DFT results

Within PET-OMat-S (machine-learned potential), Ta4Pt4Al3In (space group P-43m) is found to have a volume of the unit cell of 228.8 Å³ and a number of formula units Z of 1. Within DFT-PBEsol, NbPdSi (space group P-62m) is found to have a volume of the unit cell of 133.8 Å³ and a number of formula units Z of 3. Within r2SCAN+rVV10, tetragonal Hf4BN3 (space group #139) is found to have a volume of the unit cell (16 atoms) of 192.6 Å³. monoclinic HgPbAg2SeS3 (space group #8) was studied in r2SCAN+rVV10, where its volume of the unit cell equals 412.6 Å³ and its number of atoms in the cell equals 16. Within r2SCAN+rVV10, trigonal Ag6Tl4S5 (space group #157) is found to have a volume of the unit cell (15 atoms) of 367.0 Å³. Mn2Ga5 (space group P4/mbm) was studied in DFT-PBEsol, where its volume of the unit cell equals 198.2 Å³ and its number of atoms in the cell equals 14. Within r2SCAN+SOC, trigonal Cu2SrBaSi2 (space group #164) is found to have a volume of the unit cell of 142.9 Å³ and a number of formula units Z of 1. Within PET-OMat-S (machine-learned potential), orthorhombic SnCuAg2 (space group #59) is found to have a volume of the unit cell (8 atoms) of 143.2 Å³. orthorhombic InAgSeS (space group #24) was studied in r2SCAN+rVV10, where its volume of the unit cell equals 412.5 Å³ and its number of formula units Z equals 4. Within CHGNet 0.3.0 (machine-learned potential), TiB (space group Pnma) is found to have a volume of the unit cell (Z = 4) of 85.78 Å³ and a volume per atom of 10.72 Å³. tetragonal Zn2Cu2Ca (space group #139) was studied in HSE12, where its volume of the unit cell equals 182.6 Å³ and its number of formula units Z equals 2. Within DFT-PBEsol, full-Heusler SnFe2Ti is found to have a volume of the unit cell of 212.5 Å³ and a number of formula units Z of 4. Within GAM, tetragonal BiIn2Te (space group #123) is found to have a volume of the unit cell of 140.6 Å³, a number of formula units Z of 1 and a volume per atom of 35.15 Å³. Within CHGNet 0.3.0 (machine-learned potential), wurtzite HgS is found to have a volume of the unit cell (4 atoms) of 107.9 Å³ and a volume per atom of 26.99 Å³. orthorhombic Au4Ru4MoTa3 (space group #44) was studied in hybrid DFT (HSE06), where its volume of the unit cell equals 385.3 Å³ and its number of atoms in the cell equals 24. orthorhombic Al2NiSc (space group #63) was studied in DFT (r2SCAN), where its volume of the unit cell (16 atoms) equals 252.3 Å³ and its volume per atom equals 15.77 Å³. tetragonal Cu3Pd (space group #139) was studied in DFT (r2SCAN), where its volume of the unit cell equals 198.1 Å³ and its number of atoms in the cell equals 16. Within HISS+SOC, Sc2BiSbO8 (space group Immm) is found to have a volume of the unit cell of 288.8 Å³, a number of formula units Z of 2 and a volume per atom of 12.03 Å³. Ta2Si3Ge (space group Amm2) was studied in DFT (r2SCAN), where its volume of the unit cell equals 178.8 Å³ and its number of formula units Z equals 2. Within PET-OMAD-S (machine-learned potential), tetragonal ordered Mg0.25Cd0.5Hg0.25Te (space group #121) is found to have a volume of the unit cell of 545.7 Å³, a number of atoms in the cell of 16 and a volume per atom of 34.11 Å³. Within r2SCAN+rVV10, trigonal ScCdAgI6 (space group #149) is found to have a volume of the unit cell (9 atoms) of 307.7 Å³. Within PET-OMat-S (machine-learned potential), L12 Pt3In (space group Pm-3m) is found to have a volume of the unit cell (4 atoms) of 66.31 Å³. orthorhombic SnSi2O6 (space group #21) was studied in DFT (LDA), where its volume of the unit cell (18 atoms) equals 279.9 Å³. monoclinic Sn4MgSe3Te2 (space group #8) was studied in SevenNet-0 (machine-learned potential), where its volume of the unit cell equals 576.0 Å³, its number of formula units Z equals 2 and its volume per atom equals 28.80 Å³.